Calculated properties

Au-doped Pt at 500 K | r2SCAN meta-GGA | strongest segregation energy -0.383 eV | lattice volume expansion per solute atom 1.975 Å3